DFT results

We ran r2SCAN+SOC on PdRbHBr₆ (#2) and found that its spin-orbit-induced spin splitting in the valence band is 0.00 meV, its spin-splitting parameter α of the valence band is 0.00 eV Å, its energy separation of the spin-split conduction bands is 0.00 meV and its k-linear conduction-band spin-splitting coefficient is 0.00 eV Å.
We ran MACE-MPA-0 (machine-learned potential) on NbRb₃Te₄ (#217) and found that its E_f is -0.82 eV/atom.
We ran r2SCAN+rVV10 with HSE06 band edges on substitutional Tm on the Zn site in ZnSiSb₂ (#122) (defect formation energy minimized over growth conditions) and found that its E_form at the VBM (q = +1) is 2.09 eV, its E_form at the VBM (q = 0) is 2.84 eV, its E_form at the VBM (q = -1) is 3.63 eV, its E_form at the VBM (q = -2) is 5.05 eV and its E_form at the VBM (q = -3) is 5.66 eV.
We ran r²SCAN on double perovskite InCa₂SbO₆ and found that its electron polaron coupling constant α is 1.90, its electron polaron binding energy E_p is 120 meV, its electron polaron effective mass is 0.60 m₀, its Fröhlich electron-phonon coupling parameter for holes is 6.06 and its effective LO phonon energy ħω_LO is 62 meV.
When ZnCu₆Sc₂ (#164) is calculated with r²SCAN, the average imaginary part of the interband relative permittivity (800–2500 nm) is 48.
In the lab, GaAgTe2 (I-42d) shows a formation enthalpy of -140.2 kJ/mol. We ran r²SCAN on chalcopyrite GaAgTe₂ and found that its E_f is -0.34 eV/atom.
When VRh3Ga2 (P4/mmm) is calculated with mBEEF, the V/N is 13.4 Å3/atom.
When RuNi₂Li₃O₆ (#12) is calculated with r2SCAN+U, the electron effective mass along the a axis is 1.1 m₀ and the electron effective mass along [010] is 1.1 m₀.